Simulation summary

Within DFT (r2SCAN), hexagonal LiCu2Sn in P6_3/mmc, #194 is found to have a unit cell volume (8 atoms) of 119.8 Å³. TiNi4Pt in F-43m was studied in DFT (r2SCAN), where its unit cell volume equals 287.0 Å³ and its number of atoms in the cell equals 24.